PuSbTe (#129) by r2SCAN → average DOS within approximately ±0.2 eV of the Fermi level 0.486 states/eV per atom, spin polarization around the Fermi energy 55.57 %, largest on-site spin moment 4.864 μ_B
MgZr<sub>2</sub>Zn intermetallic (#123) by MS2 → average DOS within approximately ±0.2 eV of the Fermi level 0.864 states/eV per atom
Fe2WCSn (P4/mmm), -2% biaxial strain in the (001) plane by LDA → average DOS within approximately ±0.2 eV of the Fermi level 1.115 states/eV per atom, spin polarization around the Fermi energy -49.55 %, largest on-site spin moment 0.647 μ_B
Ca<sub>2</sub>Au<sub>3</sub> intermetallic (#164), lattice fixed to that of Ca<sub>2</sub>Cu<sub>3</sub> by LDA → average DOS within approximately ±0.2 eV of the Fermi level 0.385 states/eV per atom
Nb<sub>2</sub>Au intermetallic (#12) by HSE06 → average DOS within approximately ±0.2 eV of the Fermi level 0.692 states/eV per atom
CuInSn<sub>6</sub> intermetallic (#148), -1.2% uniaxial deformation along [1-100] by r2SCAN → average DOS within approximately ±0.2 eV of the Fermi level 0.480 states/eV per atom, energy relative to the unstrained structure 0.258 meV atom⁻¹, applied uniaxial stress (σ > 0 for tension) -0.288 GPa
NiAg intermetallic (#166) by PBEsol+SOC → average DOS within approximately ±0.2 eV of the Fermi level 1.145 states/eV per atom, largest on-site spin moment 0.550 μ_B, maximum on-site orbital magnetic moment (absolute value) 0.056 μ_B
Ta2WSiC4 (P3m1) by PBEsol → average DOS within approximately ±0.2 eV of the Fermi level 0.489 states/eV per atom
LaSc<sub>2</sub>NO<sub>2</sub> (#164) by WC → average DOS within approximately ±0.2 eV of the Fermi level 0.220 states/eV per atom
InGa<sub>3</sub>N<sub>3</sub>Sb (#8), lattice fixed to that of InAl<sub>3</sub>N<sub>3</sub>Sb by PBEsol → average DOS within approximately ±0.2 eV of the Fermi level 0.387 states/eV per atom
BaAgZn2 (R3m) by PBEsol → average DOS within approximately ±0.2 eV of the Fermi level 0.583 states/eV per atom, mean Fermi speed 5.396 10⁵ m/s, arithmetic mean of the Voigt and Reuss shear moduli 15.34 GPa, aggregate Young's modulus Y (VRH) 41.08 GPa, stiffness matrix element C11 88.35 GPa, stiffness matrix element C12 35.00 GPa
ScRhNiIn intermetallic (#216) by HSE06 → average DOS within approximately ±0.2 eV of the Fermi level 0.585 states/eV per atom, mean Fermi speed 5.258 10⁵ m/s, stiffness matrix element C11 120.7 GPa, stiffness matrix element C12 155.3 GPa, stiffness matrix element C44 74.54 GPa
B2 YSb by HSE06 → average DOS within approximately ±0.2 eV of the Fermi level 0.461 states/eV per atom
LaCuAg<sub>3</sub>Si<sub>2</sub> (lanthanum copper silver silicide) (#38), +3% (001) biaxial strain by OFR2 → average DOS within approximately ±0.2 eV of the Fermi level 0.360 states/eV per atom
Ti<sub>3</sub>Sn intermetallic (#221), -2.4% (110) biaxial strain by r2SCAN+SOC → average DOS within approximately ±0.2 eV of the Fermi level 1.220 states/eV per atom, energy relative to the unstrained structure 16.74 meV atom⁻¹, average in-plane stress (tensile positive) -6.372 GPa
ScRhAu<sub>2</sub> intermetallic (#123) by TM → average DOS within approximately ±0.2 eV of the Fermi level 0.171 states/eV per atom
TaNiP (tantalum nickel phosphide) (#62), (1 0 0) facet, 12.1 Å thin film by HISS → average DOS within approximately ±0.2 eV of the Fermi level 0.376 states/eV per atom
Zr<sub>2</sub>Ti<sub>2</sub>C<sub>3</sub>N (#166) by r2SCAN → average DOS within approximately ±0.2 eV of the Fermi level 0.224 states/eV per atom
YRh<sub>2</sub>Zn<sub>2</sub> intermetallic (#127), (1 0 0) facet, 18.0 Å thin film by HSE12 → average DOS within approximately ±0.2 eV of the Fermi level 0.256 states/eV per atom
VRu<sub>3</sub> intermetallic (#221) by HSE06 → average DOS within approximately ±0.2 eV of the Fermi level 0.887 states/eV per atom, mean Fermi speed 5.747 10⁵ m/s
SnAsSe<sub>3</sub>, sheet, parallel-stacked bilayer with Se directly above non-interfacial Se by rev-vdW-DF2 → average DOS within approximately ±0.2 eV of the Fermi level 0.524 states/eV per atom
Cu<sub>2</sub>NiSn intermetallic (#123), -1.5% uniaxial deformation along [110] by HSE06 → average DOS within approximately ±0.2 eV of the Fermi level 0.296 states/eV per atom, mean Fermi speed 10.20 10⁵ m/s, energy relative to the unstrained structure 1.589 meV atom⁻¹, applied uniaxial stress (σ > 0 for tension) -2.939 GPa
HfScCoNi (Amm2) by r2SCAN → average DOS within approximately ±0.2 eV of the Fermi level 0.754 states/eV per atom, mean Fermi speed 3.147 10⁵ m/s
NbV<sub>3</sub>CN<sub>3</sub> (#156) by r2SCAN → average DOS within approximately ±0.2 eV of the Fermi level 0.316 states/eV per atom, spin polarization around the Fermi energy 28.47 %, largest on-site spin moment 1.427 μ_B
Zr2InN (R3m) by AM05 → average DOS within approximately ±0.2 eV of the Fermi level 0.431 states/eV per atom, mean Fermi speed 3.889 10⁵ m/s
PdNiCu intermetallic (#107), (1 1 0) facet, 5.6 Å thin film by r2SCAN → average DOS within approximately ±0.2 eV of the Fermi level 0.834 states/eV per atom, spin polarization around the Fermi energy -64.72 %, largest on-site spin moment 1.082 μ_B
TaRuCo intermetallic (#194), +3% uniaxial deformation along [0001] by r2SCAN → average DOS within approximately ±0.2 eV of the Fermi level 0.595 states/eV per atom, energy relative to the unstrained structure 14.06 meV atom⁻¹, applied uniaxial stress (σ > 0 for tension) 10.78 GPa
SrIrGe2 (R-3m), +2.25% biaxial strain in the (0001) plane by HSE12s → average DOS within approximately ±0.2 eV of the Fermi level 0.593 states/eV per atom, mean Fermi speed 4.276 10⁵ m/s, energy relative to the unstrained structure 14.66 meV atom⁻¹, average in-plane stress (tensile positive) 4.615 GPa
Ca2N2S (C2/c), at 4 GPa by LDA → average DOS within approximately ±0.2 eV of the Fermi level 0.498 states/eV per atom
TaNbWMo intermetallic (#99), (1 1 0) facet, 11.3 Å thin film by PBEsol → average DOS within approximately ±0.2 eV of the Fermi level 0.805 states/eV per atom
NbPd<sub>2</sub>Al<sub>3</sub> intermetallic (#123) by WC → average DOS within approximately ±0.2 eV of the Fermi level 0.335 states/eV per atom
Mg<sub>4</sub>CuPdGe<sub>2</sub> (magnesium copper palladium germanide) (#187), uniaxial strain ∥ [1-100]: +2%, transverse dimensions constant by PBEsol → average DOS within approximately ±0.2 eV of the Fermi level 0.360 states/eV per atom, energy relative to the unstrained structure 2.273 meV atom⁻¹, applied uniaxial stress (σ > 0 for tension) 2.240 GPa